Compound, Symmetry, Case, Theory, Result
alpha-aluminum(III) oxide, -, Cl_O–F_O complex, HSE06 hybrid DFT, association energy for Cl_O⁺¹ + F_O⁺¹ -> (Cl_O-F_O)⁺² (energy released on pairing) -0.18 eV; association energy for Cl_O⁺¹ + F_O⁻¹ -> (Cl_O-F_O)⁰ (energy released on pairing) 1.25 eV
Gd₂SnI₂, "P3̄m1, No. 164", -, r2SCAN+rVV10, rms vibrational amplitude of gadolinium in the c direction at 298 K 0.104 Å; Gd RMS displacement ⊥ c at 298 K 0.095 Å; rms vibrational amplitude of tin in the c direction at 298 K 0.096 Å; Sn RMS displacement ⊥ c at 298 K 0.091 Å; rms vibrational amplitude of iodine in the c direction at 298 K 0.111 Å; I RMS displacement ⊥ c at 298 K 0.121 Å